With r2SCAN+rVV10, we obtain for La2H2I3Cl [#156] a band centre from the valence band top (filled shells, I 5p) of -1.24 eV, an electrons per atom (filled shells, Cl 3p) of 5.4 and a band centre from the valence band top (filled shells, Cl 3p) of -2.85 eV. With r2SCAN+rVV10, we obtain for Sb2TeS2 [#12] a band centre from the valence band top (filled shells, Te 5p) of -2.36 eV, an electrons per atom (filled shells, S 3p) of 4.5 and a band centre from the valence band top (filled shells, S 3p) of -2.82 eV. Calculations on CsCmGeS4 [P212121] with r2SCAN+rVV10 yield a band centre from the valence band top (filled shells, Ge 4s) of -9.72 eV, an electrons per atom (filled shells, Ge 4p) of 2.2, an electrons per atom (filled shells, S 3p) of 4.7 and a band centre from the valence band top (filled shells, S 3p) of -1.75 eV. Calculations on HgTlLiTe2 [#12] with r2SCAN+rVV10 yield a band centre from the valence band top (filled shells, Te 5s) of -10.62 eV, an electrons per atom (filled shells, Te 5p) of 4.8 and a band centre from the valence band top (filled shells, Te 5p) of -1.79 eV. Calculations on GaHg2LiCl4 [#70] with r2SCAN+rVV10 yield a band centre from the valence band top (filled shells, Cl 3p) of -3.37 eV. With r2SCAN+rVV10, we obtain for In2Ca3As4 [#58] a band centre from the valence band top (filled shells, As 4p) of -2.24 eV. Calculations on Fe2BiI8 [#8] with r2SCAN+U+rVV10 yield a band centre from the valence band top (filled shells, I 5p) of -1.76 eV. Calculations on InSr11Sb9 [#45] with r2SCAN+rVV10 yield a band centre from the valence band top (filled shells, Sb 5p) of -1.54 eV. With r2SCAN+rVV10, we obtain for ordered Rb1.5K0.5WS4 [#164] a band centre from the valence band top (filled shells, S 3p) of -1.71 eV. Calculations on Ag3LaSe3 [#148] with r2SCAN+rVV10 yield a band centre from the valence band top (filled shells, Se 4p) of -2.56 eV. Calculations on cubic vacancy-ordered double perovskite SnRb2I6 with r2SCAN+rVV10 yield a band centre from the valence band top (filled shells, I 5p) of -1.44 eV. Calculations on InCaKSe3 [#63] with r2SCAN+rVV10 yield a band centre from the valence band top (filled shells, Se 4p) of -1.52 eV. Calculations on BeTlKCl4 [#11] with r2SCAN+rVV10 yield a band centre from the valence band top (filled shells, Cl 3p) of -1.55 eV. Calculations on CrThSe3 [Pnma] with r2SCAN yield a band centre from the valence band top (filled shells, Se 4p) of -3.55 eV. Calculations on Cu4Dy4K2Se9 [#12] with r2SCAN yield a band centre from the valence band top (filled shells, Se 4p) of -3.06 eV. Calculations on ordered BiSeI0.5Br0.5 [#156] with r2SCAN+rVV10 yield a band centre from the valence band top (filled shells, I 5p) of -1.75 eV, an electrons per atom (filled shells, Br 4p) of 5.4 and a band centre from the valence band top (filled shells, Br 4p) of -2.48 eV. Calculations on PuRb6I8 [#148] with r2SCAN+U yield a band centre from the valence band top (filled shells, I 5p) of -3.88 eV. With r2SCAN+rVV10, we obtain for TlSeS2 [#1] a band centre from the valence band top (filled shells, S 3p) of -3.86 eV. Calculations on In4Ba5Te4Se7 [#44] with r2SCAN+rVV10 yield a band centre from the valence band top (filled shells, Te 5s) of -10.31 eV, an electrons per atom (filled shells, Te 5p) of 4.6, a band centre from the valence band top (filled shells, Te 5p) of -1.65 eV, an electrons per atom (filled shells, Se 4p) of 5.0 and a band centre from the valence band top (filled shells, Se 4p) of -1.70 eV. With r2SCAN+rVV10, we obtain for InRb5I6 [#12] a band centre from the valence band top (filled shells, I 5p) of -1.43 eV. With r2SCAN+rVV10, we obtain for InKCl2 [#123] a band centre from the valence band top (filled shells, Cl 3p) of -3.59 eV. With r2SCAN, we obtain for GaMnCa2S5 [#36] a band centre from the valence band top (filled shells, S 3p) of -2.71 eV. Calculations on ZrPt3Rb2S6 [#69] with r2SCAN yield a band centre from the valence band top (filled shells, S 3p) of -3.30 eV. With r2SCAN, we obtain for CuAlSeS [I212121] a band centre from the valence band top (filled shells, S 3p) of -4.36 eV.